Simulation summary

With vdW-DF-cx, we obtain for half-Heusler LiMgBi a unit cell volume of 317.6 Å³, a number of atoms in the cell of 12 and a volume per atom of 26.46 Å³.
With r2SCAN+rVV10, we obtain for Li4SnS4 (I-42m) a unit cell volume of 381.4 Å³ and a number of atoms in the cell of 18.
Calculations on Ti8Co3Cu5 (P4mm, No. 99) with SevenNet-0 (machine-learned potential) yield a unit cell volume of 225.0 Å³ and a number of atoms in the cell of 16.
With r2SCAN+rVV10, we obtain for Pt5Te4 (P21/c, No. 14) a unit cell volume of 387.9 Å³, a number of formula units Z of 2 and a volume per atom of 21.55 Å³.
Calculations on BaHgSe2 (Pnma, No. 62) with r2SCAN yield a unit cell volume (Z = 4) of 514.6 Å³.
With LDA, we obtain for PtAs2 (C2/c, No. 15) a unit cell volume (12 atoms) of 230.0 Å³.
With PET-OMat-S (machine-learned potential), we obtain for YU3Bi4 (Pm-3m, No. 221) a unit cell volume (Z = 1) of 259.2 Å³ and a volume per atom of 32.40 Å³.
Calculations on CsCl-type TiRh with LDA yield a unit cell volume of 28.35 Å³ and a number of atoms in the cell of 2.
With r2SCAN, we obtain for NbMo3 (P4/mmm, No. 123) a unit cell volume (4 atoms) of 64.56 Å³.
Calculations on InAl3Sb4 (Pmc21, No. 26) with r2SCAN yield a unit cell volume of 492.0 Å³ and a number of formula units Z of 2.
With PBEsol, we obtain for MnNiF6 (R-3, No. 148) a unit cell volume (hexagonal axes, Z = 3) of 276.8 Å³ and a volume per atom of 11.53 Å³.
Calculations on BaZrAs2O8 (C2/m, No. 12) with MACE-MPA-0 (machine-learned potential) yield a unit cell volume of 407.4 Å³ and a number of atoms in the cell of 24.
With LDA, we obtain for tetragonal BiOCl (P4/nmm) a unit cell volume (6 atoms) of 106.1 Å³.
With r2SCAN, we obtain for La2Y3Ga4 (P21/c, No. 14) a unit cell volume of 481.9 Å³ and a number of formula units Z of 2.
Calculations on Sc3Hf8Cu8 (I4/mmm, No. 139) with r2SCAN yield a unit cell volume (38 atoms) of 671.8 Å³.
Calculations on PtAg3Au3In5 (P3m1) with r2SCAN yield a unit cell volume (12 atoms) of 260.0 Å³.
Calculations on VTaCSe2 (P3m1, No. 156) with r2SCAN+D3(BJ) yield a unit cell volume of 79.87 Å³ and a number of atoms in the cell of 5.
Calculations on CsRbLi4AsP (Pmm2, No. 25) with PBEsol yield a unit cell volume of 195.3 Å³, a number of atoms in the cell of 8 and a volume per atom of 24.42 Å³.
With r2SCAN+D4, we obtain for TeI2Br (C2/m, No. 12) a unit cell volume of 694.4 Å³ and a number of atoms in the cell of 16.
With PBEsol, we obtain for Pt6InAl (P4/mmm, No. 123) a unit cell volume of 121.9 Å³ and a number of formula units Z of 1.
Calculations on Sc2B3C2 (Cmmm) with r2SCAN yield a unit cell volume of 145.3 Å³, a number of atoms in the cell of 14 and a volume per atom of 10.38 Å³.
With r2SCAN+rVV10, we obtain for Sr2Ag4BiSb3 (P-4m2, No. 115) a unit cell volume (10 atoms) of 262.4 Å³.
With PET-OMAD-S (machine-learned potential), we obtain for CuNb2Sb3 (P-4m2) a unit cell volume of 115.7 Å³ and a number of formula units Z of 1.
Calculations on Li5AgO3 (C2/m, No. 12) with r2SCAN yield a unit cell volume of 350.3 Å³ and a number of formula units Z of 4.